First-principles data

Compound  Symmetry  Functional  Pressure coefficient of the highest-frequency mode [cm-1/GPa]  Grüneisen constant of the highest-frequency vibration  Lowest mode Grüneisen constant from 50 cm-1 upwards  Bulk modulus B [GPa]
A15 Mo3Al  Pm-3n, #223  r2SCAN  2.5  1.65  1.3  235